With r2SCAN, we obtain for Rh3LaB2 in P6/mmm, #191 a principal EFG component V_zz at the B site of -0.26 ×10²¹ V/m², a (V_xx − V_yy)/V_zz at the B site of 0.00, a magnitude of e²qQ/h at the B site of 0.250 MHz and a highest NQR transition frequency for B of 0.125 MHz.
Calculations on the (1 1 0) surface of Ni2PdCo2 in I4/mmm, #139 (slab thickness = 5.4 Å) with HSE06 (remark: doubtful: the cells may be in different spin or electronic states, so their differences needn't come from the stated change) yield an E_vac − E_F of 4.33 eV.
Calculations on TaRuAgO5 in P3, #143 with r2SCAN yield a crystallographic density D_x of 7.81 g cm⁻³, an energy relative to the most stable decomposition products of 80 meV per atom and a cohesive energy of 5.68 eV atom⁻¹.
Calculations on HfY2O5 in Cmcm, #63 with r2SCAN shifted to the HSE06 gap yield an absorption threshold for vertical transitions at α = 1 μm⁻¹ of 6.17 eV, a calculated offset of the absorption onset above the band gap of 0.38 eV, an absorption threshold for vertical transitions at α = 10 μm⁻¹ of 7.15 eV, an absorption coefficient at 589 nm from direct transitions of 0.00 per μm and an ideal solar cell efficiency for a 0.5 μm thick absorber with direct absorption only of 0.0 %.
Calculations on Na4FeO3 in Cc with r2SCAN+U yield a spontaneous polarization of 24.6 μC/cm2 and an upper limit of the energy barrier to polarisation reversal of 17.9 meV per atom.
With r2SCAN+D3(BJ), we obtain for Ca2Sn3O8 in C2/m (-1% uniaxial strain along [010]) a calculated E_g^dir of 3.606 eV.
With r2SCAN+U, we obtain for CrP2O6 in C2/c, #15 a m_h* at 18° from [101] of 18 m0 and a m*_h (∥ [10−1]) of 34 m0.
With r2SCAN, we obtain for cubic HfO2 in Fm-3m a lowest ω_opt(Γ) (< 0 if imaginary) of 244.7 cm^-1.